At the r²SCAN+rVV10 level, MoO<sub>3</sub> (100) on top of CaAgP (10-10) shows an interface separation energy of 1.14 J/m2, a shortest interatomic distance across the interface of 1.64 angstrom and an interface dipole potential step ΔV of 2.75 eV.
At the hybrid DFT (HSE06) level, Cs2UO2(NO3)4 [P21/c] shows a theoretical bandgap of 4.0 eV.
According to DFT (r2SCAN), Ni<sub>12</sub>FeSi<sub>3</sub> [P4/mmm] has a volume dependence of the magnetic moment, ∂ln m/∂ln V of 0.65 and a bulk modulus of elasticity of 231 GPa.
At the DFT (r2SCAN) level, Co6 Er1 Ge6 [P6/mmm, #191] (remark: 4f moments left out) shows a volume dependence of the magnetic moment, ∂ln m/∂ln V of 9.12 and a bulk modulus of elasticity of 145 GPa.
At the DFT (r2SCAN) level, Fe<sub>5</sub>Hf<sub>2</sub>B<sub>4</sub> [Fmmm] shows a plasma frequency of 2.94 eV, a root-mean-square Fermi velocity of 2.71 ×10⁵ m/s, a figure of merit ρ<sub>0λ</sub> of 16.8 ×10⁻¹⁶ Ω m², a minimum unscreened plasma frequency of 2.44 eV, a Drude plasma energy (maximum over directions) of 3.39 eV and a ρλ product along the best axis of 13.3 ×10⁻¹⁶ Ω m².
At the r²SCAN+rVV10 level, K2MnS2 [Ibam] shows a shear modulus of 12.3 GPa, a Young modulus of 32.5 GPa, a ν of 0.32, a volumetric mass density of 2.51 g/cm^3, a bulk modulus of elasticity of 30.4 GPa and a universal anisotropy index A^U of 1.0.
According to DFT (r2SCAN), Hg<sub>3</sub>Ca [P6<sub>3</sub>/mmc] has a shear modulus of 9.3 GPa, a Young modulus of 26.0 GPa, a ν of 0.40, a volumetric mass density of 10.9 g/cm^3, a bulk modulus of elasticity of 43.7 GPa and a universal anisotropy index A^U of 2.0.
According to r²SCAN+rVV10, SrBr<sub>2</sub> (001) on top of AgAlS<sub>2</sub> (101) has an interface separation energy of 0.59 J/m2, a shortest interatomic distance across the interface of 2.38 angstrom and an interface dipole potential step ΔV of -0.71 eV.
According to hybrid DFT (HSE06), a phosphorus substitutional on tellurium neighboring a sodium substitutional on cadmium (PTe–NaCd) in zinc blende cadmium telluride [F-43m] has a binding energy ((Na<sub>Cd</sub>-P<sub>Te</sub>)′ formed from Na<sub>Cd</sub>′ + P<sub>Te</sub>′ + h⁺, isolated defects minus complex) of 0.41 eV and a binding energy ((Na<sub>Cd</sub>-P<sub>Te</sub>)′′ formed from Na<sub>Cd</sub>′ + P<sub>Te</sub>′, isolated defects minus complex) of -0.67 eV.
According to r²SCAN with hybrid band edges, the a-PYO<sub>4</sub>/4H-SiC interface (remark: a learned potential made the glass; this method failed a lab check: barrier for electrons) has a ΔE<sub>c</sub> (insulator minus the semiconductor) of 2.54 eV.
At the DFT (r2SCAN) level, RuCo<sub>4</sub>Hf [F-43m] shows a total magnetic moment per atom of 1.3 μB per atom.
According to DFT (r2SCAN), Ni<sub>2</sub>ScY [Fm-3m] has a 4d-projected electron count per Y site in the occupied bands of 2.5, an occupied Y 4d band centre relative to E<sub>F</sub> of -2.34 eV, a 3d-projected electron count per Sc site in the occupied bands of 1.8, an occupied Sc 3d band centre relative to E<sub>F</sub> of -2.05 eV, a 3d-projected electron count per Ni site in the occupied bands of 8.9 and an occupied Ni 3d band centre relative to E<sub>F</sub> of -1.94 eV.
At the r²SCAN+U level, SrCr<sub>3</sub>O<sub>13</sub>P<sub>3</sub> [P2<sub>1</sub>/m] shows a μ_0M_s of 0.15 T.
According to DFT (r2SCAN), sodium orthosilicate (Na<sub>4</sub>SiO<sub>4</sub>) [P-1] has a Froehlich coupling parameter of the electron polaron of 2.93, an e⁻ polaron binding energy of 165 meV, a polaron mass for electrons of 0.88 m0 and an averaged LO-phonon energy E<sub>LO</sub> of 54 meV.
According to DFT (r2SCAN), In<sub>3</sub>SbO<sub>7</sub> [Cmcm] has a minimum antimony–oxygen bond distance d<sub>min</sub> of 1.95 angstrom and a minimum indium–oxygen bond distance d<sub>min</sub> of 2.13 angstrom.
According to DFT (r2SCAN), CuGdOSe [P4/nmm] has a Se c-axis RMS displacement at 298 K of 0.095 angstrom and a u<sub>rms</sub>,⊥c(Se, 298 K) of 0.102 angstrom.